At the r2SCAN+U+rVV10 level, Fe2SbBr8 (C2/m) shows a hole eff. mass (22° from c) of 0.62 m0, an effective mass of holes in the [101] direction of 2.8 m0 and an effective mass of holes in the b direction of 6.6 m0. According to r2SCAN+rVV10, orthorhombic Ag2SnTeS2 (Cmc21) has a c-axis hole effective mass of 0.49 m0, an effective mass of holes in the b direction of 0.69 m0 and a mh* (∥ a) of 2.0 m0. At the r2SCAN+rVV10 level, wurtzite magnesium selenide (P63mc) shows a basal-plane hole effective mass of 2.6 m0 and a c-axis hole effective mass of 0.66 m0. At the r2SCAN+U+rVV10 level, CsKV2Cl8 (R-3) shows a basal-plane hole effective mass of 17 m0 and a c-axis hole effective mass of 11 m0. At the r2SCAN+rVV10 level, monoclinic CuSO3 (C2/m) shows a valence-band hole effective mass at an angle of 4° to a of 1.4 m0, an effective mass of holes in the b direction of 3.4 m0 and a hole effective mass mh* at 4° from the (001) normal of 28 m0. At the r2SCAN+rVV10 level, orthorhombic Sr3SeS2 (Immm) shows a mh* (∥ a) of 0.68 m0, a c-axis hole effective mass of 0.92 m0 and an effective mass of holes in the b direction of 1.1 m0. According to r2SCAN+rVV10, trigonal NaLiMnTe2 (P3m1) has a basal-plane hole effective mass of 0.65 m0 and a c-axis hole effective mass of 2.4 m0. According to r2SCAN+rVV10, monoclinic V2OF8 (P2/c) has an effective mass of holes in the b direction of 12 m0, a valence-band hole effective mass at an angle of 8° to a of 21 m0 and a hole effective mass mh* at 8° from the (001) normal of 49 m0. At the r2SCAN+U level, orthorhombic CrAm2SbO7 (Imma) shows an effective mass of holes in the b direction of 1.2 m0, a c-axis hole effective mass of 4.7 m0 and a mh* (∥ a) of 9.2 m0. According to DFT-r2SCAN, monoclinic Na2CuHgF6 (P21/c) has a hole effective mass mh* at 3° from the (001) normal of 5.0 m0, an effective mass of holes in the b direction of 15 m0 and a valence-band hole effective mass at an angle of 3° to a of 15 m0. At the r2SCAN+rVV10 level, monoclinic lithium yttrium bromide (C2) shows a hole effective mass mh* at 11° from the (001) normal of 0.97 m0, a valence-band hole effective mass at an angle of 11° to a of 2.8 m0 and an effective mass of holes in the b direction of 5.3 m0. According to r2SCAN+rVV10, monoclinic ordered ZnSnSb0.5As1.5 (C2) has a valence-band hole effective mass at an angle of 19° to a of 0.11 m0, an effective mass of holes in the b direction of 0.32 m0 and a hole effective mass mh* at 19° from the (001) normal of 1.2 m0. According to r2SCAN+rVV10, monoclinic Sr6BiSb2P (P21/c) has a hole eff. mass (2° from c) of 1.2 m0, an effective mass of holes in the b direction of 3.0 m0 and a mh at 2° to the (100) plane normal of 4.1 m0. According to r2SCAN+U, rhombohedral Mg5Ni3O8 (R-3m) has a basal-plane hole effective mass of 2.4 m0. At the DFT-r2SCAN level, BaCa4Cu2N4 (P4/ncc) shows a basal-plane hole effective mass of 7.3 m0 and a c-axis hole effective mass of 1.3 m0. According to DFT-r2SCAN, tetragonal Nb2Ir2GaSb (I-42d) has a basal-plane hole effective mass of 0.38 m0 and a c-axis hole effective mass of 1.1 m0. At the DFT-r2SCAN level, rhombohedral DyCu3S3 (R-3) shows a basal-plane hole effective mass of 0.52 m0 and a c-axis hole effective mass of 1.4 m0. According to r2SCAN+rVV10, NaCaB5O6(OH)6·5H2O (P-1) has a hole effective mass mh* at 2° from [010] of 12 m0. According to DFT-r2SCAN, monoclinic BaSrTaN3 (C2/c) has a hole effective mass at 11° from [10−1] of 0.31 m0, a hole effective mass at 7° from [101] of 0.82 m0 and an effective mass of holes in the b direction of 13 m0. At the r2SCAN+rVV10 level, orthorhombic BaLuCuTe2Se (Cmcm) shows a mh* (∥ a) of 0.27 m0, an effective mass of holes in the b direction of 0.73 m0 and a c-axis hole effective mass of 1.2 m0. At the r2SCAN+rVV10 level, SiAs (Cmc21) shows a c-axis hole effective mass of 1.1 m0, a mh* (∥ a) of 1.3 m0 and an effective mass of holes in the b direction of 2.5 m0. At the r2SCAN+rVV10 level, monoclinic C7H9CuIN (C2/c) shows a c-axis hole effective mass of 1.3 m0. According to r2SCAN+rVV10, monoclinic TlYP2Se6 (P21) has a mh* (∥ a) of 0.62 m0, an effective mass of holes in the b direction of 1.4 m0 and a c-axis hole effective mass of 2.7 m0. According to DFT-r2SCAN, monoclinic Na3CrNp2N6 (C2/m) has a mh at 9° to the (100) plane normal of 0.90 m0, an effective mass of holes in the b direction of 0.97 m0 and a hole eff. mass (9° from c) of 9.3 m0. According to r2SCAN+rVV10, C8H4N2S2 (P21/c) has a valence-band hole effective mass at an angle of 2° to a of 1.1 m0, a hole effective mass mh* at 2° from the (001) normal of 12 m0 and an effective mass of holes in the b direction of 19 m0. According to r2SCAN+rVV10, rhombohedral KYTeSe (R3m) has a basal-plane hole effective mass of 0.45 m0 and a c-axis hole effective mass of 3.1 m0. According to r2SCAN+rVV10, C8H8EuNO9 (P-1) has a hole effective mass at 11° from [1−10] of 14 m0, a hole effective mass mh* at 9° from the (001) normal of 17 m0 and a hole effective mass at 17° from [110] of 46 m0. According to r2SCAN+rVV10, hexagonal RbGdSe2 (P63/mmc) has a basal-plane hole effective mass of 0.66 m0. According to DFT-r2SCAN, CuZnGe2O6 (C2/c) has a valence-band hole effective mass at an angle of 17° to a of 3.0 m0, an effective mass of holes in the b direction of 3.5 m0 and a hole effective mass mh* at 17° from the (001) normal of 36 m0. At the r2SCAN+rVV10 level, triclinic Sc(NO3)2(OH)·3H2O (P-1) shows a valence-band hole effective mass at an angle of 15° to a of 16 m0 and a hole effective mass at 20° from [1−11] of 22 m0. According to r2SCAN+rVV10, monoclinic ErIBr2 (C2/m) has a hole effective mass at 3° from [101] of 0.66 m0, an effective mass of holes in the b direction of 1.9 m0 and a hole effective mass at 2° from [10−1] of 3.6 m0. According to DFT-r2SCAN, Cs4La3YO8 (R-3m) has a basal-plane hole effective mass of 1.7 m0 and a c-axis hole effective mass of 2.7 m0.